Calculated properties

[r²SCAN+rVV10] triclinic C8H7N3O4 (space group P-1, triclinic): nearest neighbours (H–O) = 1.02 Å, nearest neighbours (H–N) = 1.03 Å, nearest neighbours (C–H) = 1.08 Å, nearest neighbours (C–O) = 1.22 Å, nearest neighbours (C–N) = 1.32 Å